According to PBEsol, with HSE06's band energies, BeCdSn2P4 (space group I-4, no. 82) has a weighted electron mobility, the mobility times the density-of-states mass to the power 3/2 of 240 cm²/(V s) and an electron mobility along c, where the crystal is tetragonal, trigonal or hexagonal of 460 cm²/(V s).